Simulation summary

## trigonal CaInGeH (#156)
PBEsol on HSE06 bands with spin–orbit coupling results
remark: doubtful
orientation-averaged electron mobility at room temperature: 170.2 cm2/V·s
electron mobility in the ab plane at room temperature: 220.1 cm2/V·s
c-axis electron mobility μn (300 K): 70.33 cm2/V·s
hole mobility at room temperature averaged over x, y and z: 273.1 cm2/V·s
in-plane (ab) hole mobility at room temperature: 360.4 cm2/V·s
hole mobility along the c axis at room temperature: 98.43 cm2/V·s